Calculations on Cu3SbS3 (space group R-3) with DFT (r2SCAN) yield a unit cell volume (hexagonal axes) of 835.4 Å³ and a number of atoms in the cell of 42.

With DFT-PBEsol, we obtain for O8 Si1 Sn3 (space group C2/m) a volume of the unit cell (24 atoms) of 264.0 Å³ and a volume per atom of 11.00 Å³.

Calculations on N1 Pt1 Sr2 Zn1 (space group P4/mmm) with hybrid DFT (HSE06) yield a cell volume V (5 atoms) of 113.6 Å³.

With r2SCAN+U, we obtain for Cd2 Mg5 Ni1 O8 (space group P4/mmm) a cell volume of 167.7 Å³ and a number of formula units Z of 1.

With DFT (r2SCAN), we obtain for Hf1 Si1 W1 (space group F-43m) a cell volume V (Z = 4) of 232.9 Å³.

Calculations on ferroelectric lithium tantalate with r2SCAN+D4 yield a volume of the unit cell (hexagonal axes, 30 atoms) of 313.2 Å³ and a volume per atom of 10.44 Å³.

Calculations on C8H7BrN4 (space group Pca21) with r2SCAN+rVV10 yield a unit-cell volume of 852.8 Å³ and a number of atoms in the cell of 80.

With DFT-PBE, we obtain for Al1 O7 Sc1 Si2 (space group C2) a cell volume V of 236.1 Å³ and a number of atoms in the cell of 22.

Calculations on Cl1 H1 In1 N1 (space group Pmn21) with HSE06+D3 yield a cell volume of 115.4 Å³ and a number of atoms in the cell of 8.

With DFT (r2SCAN), we obtain for cubic Laves phase YRh2 a cell volume of 421.6 Å³ and a number of formula units Z of 8.

With PET-MAD-S 1.6 (machine-learned potential), we obtain for Ag1 Ba2 Cd3 Ge4 (space group C222) a conventional cell volume (20 atoms) of 487.2 Å³.

With OFR2, we obtain for antiperovskite Ca3SnO a unit cell volume of 109.5 Å³ and a number of formula units Z of 1.